Simulation summary

Task: estimate the r2SCAN shifted to the HSE06 gap result for SnGe2O4 (P4_2/mbc).
Answer: refractive index perpendicular to the c axis at 589 nm 2.17 and refractive index nc at 589 nm 2.23

Q: What does r2SCAN+rVV10 shifted to the HSE06 gap give for Cd2Cs2AsP (P4mm)?
A: The refractive index perpendicular to the c axis at 589 nm is 3.40 and the refractive index nc at 589 nm is 3.12.

Task: estimate the r2SCAN+rVV10 shifted to the HSE06 gap result for LiBrF6 (C2/m).
Answer: RI at 589 nm (vibration direction 36° from a) 1.83, index of refraction along b at a wavelength of 589 nm 1.84 and n at 589 nm along the indicatrix axis 50° from the crystallographic c axis 1.89

Q: What does r2SCAN shifted to the HSE06 gap + SOC give for Bi2GeO5 (Pnma)?
A: The a-axis refractive index at 589 nm is 2.27, the index of refraction along b at a wavelength of 589 nm is 2.38 and the refractive index nc at 589 nm is 2.24.

Q: What does r2SCAN+U shifted to the HSE06 gap give for MnYbO3 (P6_3cm)?
A: The refractive index perpendicular to the c axis at 589 nm is 2.18 and the refractive index nc at 589 nm is 2.27.

Q: What does r2SCAN+rVV10 shifted to the HSE06 gap give for YH2Cl (R-3m)?
A: The refractive index perpendicular to the c axis at 589 nm is 2.42 and the refractive index nc at 589 nm is 2.11.

Q: What does r2SCAN+rVV10 shifted to the HSE06 gap give for Cs5AsS4Br2 (Amm2)?
A: The a-axis refractive index at 589 nm is 1.84, the index of refraction along b at a wavelength of 589 nm is 1.82 and the refractive index nc at 589 nm is 1.82.

Q: What does r2SCAN+rVV10 shifted to the HSE06 gap give for HfAu2Te3 (C2/m)?
A: The index of refraction along b at a wavelength of 589 nm is 3.99, the index of refraction for 589 nm light polarized perpendicular to the bc-plane is 4.06 and the refractive index nc at 589 nm is 4.42.

Q: What does r2SCAN+rVV10 shifted to the HSE06 gap give for C8H7ClO2 (P2_1/c)?
A: The a-axis refractive index at 589 nm is 1.61, the index of refraction along b at a wavelength of 589 nm is 1.77 and the RI (λ = 589 nm, ⊥ ab plane) is 1.89.

Q: What does r2SCAN+U shifted to the HSE06 gap give for VTaPaO6 (P-31c)?
A: The refractive index perpendicular to the c axis at 589 nm is 2.42 and the refractive index nc at 589 nm is 2.19.

Task: estimate the r2SCAN+rVV10 shifted to the HSE06 gap result for C9H8N4 (P21).
Answer: n at 589 nm along the indicatrix axis 30° from the crystallographic c axis 1.92, index of refraction along b at a wavelength of 589 nm 2.35 and RI at 589 nm (vibration direction 44° from a) 2.51

Task: estimate the r2SCAN shifted to the HSE06 gap result for SrCmIO6 (P-31c).
Answer: refractive index perpendicular to the c axis at 589 nm 1.90 and refractive index nc at 589 nm 1.79

Q: What does r2SCAN+rVV10 shifted to the HSE06 gap give for SbAsTe3 (Pnma)?
A: The a-axis refractive index at 589 nm is 5.88, the index of refraction along b at a wavelength of 589 nm is 4.95 and the refractive index nc at 589 nm is 5.72.

Q: What does r2SCAN+U shifted to the HSE06 gap give for MgV4O20P4 (P1)?
A: The n at 589 nm along the indicatrix axis 32° from the crystallographic c axis is 1.83, the RI at 589 nm (vibration direction 5° from a) is 1.99 and the RI at 589 nm (vibration direction 54° from b) is 2.12.

Experimentally, SrTe (Fm-3m) has a refractive index of 2.408 (at 589 nm).
Task: estimate the r2SCAN+rVV10 shifted to the HSE06 gap result for SrTe (P6_3/mmc).
Answer: refractive index perpendicular to the c axis at 589 nm 2.46 and refractive index nc at 589 nm 2.49

Q: What does r2SCAN+rVV10 shifted to the HSE06 gap give for C13H10BrN3 (P2_1)?
A: The RI at 589 nm (vibration direction 6° from a) is 1.66, the index of refraction along b at a wavelength of 589 nm is 2.12 and the n (λ = 589 nm, E nearly ⊥ ab) is 2.14.